First-principles data

tetragonal HfNi2Si2 (I4/mmm) was studied in MS0, where its unit cell volume equals 132.0 Å³ and its number of atoms in the cell equals 10.
Within GGA-PBEsol, tetragonal Co3Ni2Al5 (P4/mmm) is found to have a unit cell volume of 114.4 Å³ and a number of formula units Z of 1.
AgAsS2 (R-3m) was studied in MACE-MPA-0 (machine-learned potential), where its unit cell volume (hexagonal axes, Z = 3) equals 232.1 Å³ and its volume per atom equals 19.34 Å³.
Within DFT-LDA, tetragonal Fe5Co4Ni (P4/mmm) is found to have a unit cell volume of 105.7 Å³ and a number of formula units Z of 1.
TmOCl (R-3m) was studied in vdW-DF-cx, where its unit cell volume (hexagonal axes) equals 333.4 Å³, its number of atoms in the cell equals 18 and its volume per atom equals 18.52 Å³.
cubic NaLi4Ag3F12 (Im-3) was studied in r²SCAN, where its unit cell volume (Z = 2) equals 432.0 Å³.
Within MACE-MPA-0 (machine-learned potential), La2Y6AgAu3 (I4mm) is found to have a unit cell volume of 659.6 Å³, a number of formula units Z of 2 and a volume per atom of 27.48 Å³.
Within r2SCAN+D3(BJ), tetragonal XeF4 (I4/m) is found to have a unit cell volume of 155.8 Å³ and a number of atoms in the cell of 10.
Within SevenNet-0 (machine-learned potential), AgNi2GaF8 (Cmmm) is found to have a unit cell volume of 303.6 Å³ and a number of atoms in the cell of 24.
Within DFT-LDA, Ge is found to have a unit cell volume (8 atoms) of 177.4 Å³ and a volume per atom of 22.18 Å³.
L12 FePt3 (Pm-3m) was studied in r²SCAN, where its unit cell volume (4 atoms) equals 58.60 Å³ and its volume per atom equals 14.65 Å³.
rhombohedral LuY12Mg45 (R3m) was studied in r²SCAN, where its unit cell volume (hexagonal axes, Z = 3) equals 4352 Å³ and its volume per atom equals 25.01 Å³.
Within r²SCAN, SbFeO2F2 (C2/c) is found to have a unit cell volume of 314.7 Å³ and a number of atoms in the cell of 24.
orthorhombic In4NSb3 (Pmm2) was studied in r2SCAN+D3(BJ)-ATM, where its unit cell volume equals 229.6 Å³ and its number of formula units Z equals 1.
Within PET-OMAD-S (machine-learned potential), trigonal TiMo2SiC4 (P3m1) (remark: doubtful: it relaxed to a cell whose proportions differ from the given one's by over 8%) is found to have a unit cell volume of 96.39 Å³ and a number of atoms in the cell of 8.
tetragonal CuMg5Ni2O8 (P4/mmm) was studied in r2SCAN+U, where its unit cell volume (16 atoms) equals 147.5 Å³.
cubic ErAs (F-43m) was studied in SevenNet-0 (machine-learned potential), where its unit cell volume equals 261.4 Å³ and its number of atoms in the cell equals 8.
Within r²SCAN, Ni6MnFe2Si3O16 (R3m) is found to have a unit cell volume (hexagonal axes) of 812.3 Å³ and a number of formula units Z of 3.
rhombohedral Ba2BiTaO6 was studied in MACE-MPA-0 (machine-learned potential), where its unit cell volume (hexagonal axes, 30 atoms) equals 489.8 Å³ and its volume per atom equals 16.33 Å³.
tetragonal Mg5Sn3 (P4/mmm) was studied in GGA-PBEsol, where its unit cell volume equals 185.3 Å³, its number of formula units Z equals 1 and its volume per atom equals 23.17 Å³.
rhombohedral Sb2Te3 was studied in r2SCAN+D4, where its unit cell volume (hexagonal axes, 15 atoms) equals 496.6 Å³.
MgGeSbAs (I212121) was studied in PET-OMAD-S (machine-learned potential), where its unit cell volume (16 atoms) equals 442.8 Å³.
Within SG4, trigonal CsAlBiH (P3m1) is found to have a unit cell volume (4 atoms) of 117.1 Å³ and a volume per atom of 29.29 Å³.
orthorhombic ZnPt3O4 (Cmmm) was studied in r²SCAN, where its unit cell volume equals 202.2 Å³ and its number of formula units Z equals 2.
Within r²SCAN, trigonal K3Au(CN)2 (P-3m1) is found to have a unit cell volume (Z = 1) of 211.8 Å³.
cubic VPt2Al (Fm-3m) was studied in SevenNet-0 (machine-learned potential), where its unit cell volume equals 240.6 Å³ and its number of atoms in the cell equals 16.
tetragonal CeIrAl4Ga2 (P4/mmm) was studied in GGA-PBEsol, where its unit cell volume (8 atoms) equals 144.3 Å³.
rhombohedral HgGeF6 (R-3) was studied in GGA-PBEsol, where its unit cell volume (hexagonal axes, Z = 3) equals 331.3 Å³.
TiWCoAl3 (Amm2) was studied in GGA-PBE, where its unit cell volume (12 atoms) equals 175.2 Å³.
orthorhombic IrAg2NiAl4 (Fmm2) was studied in GGA-PBEsol, where its unit cell volume equals 452.0 Å³ and its number of atoms in the cell equals 32.
Within SevenNet-0 (machine-learned potential), tetragonal Ba4HfZrPb2O12 (P4/mmm) is found to have a unit cell volume of 314.9 Å³ and a number of formula units Z of 1.
Within PBE0, hexagonal ordered RbZnAs0.5Sb0.5 (P-6m2) is found to have a unit cell volume (6 atoms) of 189.1 Å³ and a volume per atom of 31.52 Å³.